Calculated properties

Compound	Symmetry	System	Functional	Remark	Net moment [μB/atom]
K3O	R-3c	-	r2SCAN	-	0.00
Ag7CuMnGa7O8S8	P1	-	r2SCAN	-	0.00
Pr3Th4N7	R3	-	r2SCAN	4f moments left out	0.00
RbNaDy2O4	P63/mmc	-	r2SCAN	4f moments left out	0.00
rhombohedral ErOF	-	-	r2SCAN+SOC	-	0.98
La4ZnIn2	R-3m	-	r2SCAN	-	0.00
Zr12Al3Sb	Pmmm	-	r2SCAN	-	0.15
Cs3Re2OCl10	I4/mmm	-	r2SCAN+rVV10	-	0.00
TaVAu4Ni2	C222	on the lattice of TaVPt4Ni2	r2SCAN	-	0.34
Y5TaWO12	C2	-	r2SCAN	-	0.00
irarsite (IrAsS)	P213	-	r2SCAN	-	0.00
K7GeO4(PO4)	P21	-	HSE06	-	0.00